Simulation summary

According to r2SCAN+rVV10, glassy 60In$_{2}$O$_{3}$–40SnO$_{2}$ (mol%) (remark: a learned potential made the glass) has a density of 6.81 g cm⁻³.